DFT results

## beta-silicon nitride in P63/m, no. 176, Pd atom occupying a Si lattice site, growth conditions most conducive to defect formation
r2SCAN with HSE06 band edges results
formation energy in the 0 charge state with the Fermi level at the valence band maximum: 7.69 eV
formation energy in the -1 charge state with the Fermi level at the valence band maximum: 9.54 eV
formation energy in the -2 charge state with the Fermi level at the valence band maximum: 12.47 eV
formation energy in the -3 charge state with the Fermi level at the valence band maximum: 16.44 eV
formation energy in the -4 charge state with the Fermi level at the valence band maximum: 20.98 eV